DFT results

formula; space group; system; method; remark; result
Cd2Sn4Zn2O7N; P1; far pair; r2SCAN+rVV10; doubtful: the reference from which the result counts may be unsound; pairwise interaction energy ΔE_int (positive = repulsive) 0.001 eV
Li3SmBi2; P-3m1; electrons in the conduction band; HSE06 hybrid DFT; -; "(PF/τ)_max (300 K, abs(S) ≥ 100 μV/K) 9.7 ×10¹⁰ W/(m K² s); (PF/τ)_max (600 K, abs(S) ≥ 100 μV/K) 37 ×10¹⁰ W/(m K² s)"
Ca4AsPO; I4mm; missing O atom; r2SCAN with HSE06 band edges; further charges may be stable; "(+2/+1) thermodynamic transition level above the valence band edge 0.08 eV; (+2/+1) thermodynamic transition level below the conduction band edge 1.95 eV; (+1/0) thermodynamic transition level above the valence band edge 1.42 eV; (+1/0) thermodynamic transition level below the conduction band edge 0.61 eV"
Ti3Mn4Ge4; Immm; -; r2SCAN meta-GGA; -; "magnetisation μ0M 0.65 T; spin polarization at the Fermi level 6 %"
C13H20Br2O5; P1; -; r2SCAN+rVV10; -; "B/G ratio 2.99; longitudinal wave velocity 3.01 km s⁻¹; transverse wave speed cT 1.45 km s⁻¹; average sound speed v_avg 1.63 km s⁻¹; Debye temp. 229 K; minimum lattice thermal conductivity 0.74 W/(m·K)"
Hg3TeSe2; Cc; -; r2SCAN+rVV10; -; "closest Hg–Se contact distance 2.65 Å; closest Hg–Te contact distance 2.80 Å"
C10H17NO3; P21; -; r2SCAN+rVV10; -; average electron effective mass 1.10 m_e
Sr2Ir(OH)8; P21/c; -; r2SCAN meta-GGA; -; "electron DOS effective mass 9.4 m_e; CB effective density of states at 300 K 7.2e+20 per cm³; splitting between the lowest CB and the next like-spin CB 0.00 eV; absolute energy difference between the majority- and minority-spin conduction band edges 2.62 eV; effective mass of a hole (m*h) 14 m_e; m*_DOS,h 13 m_e"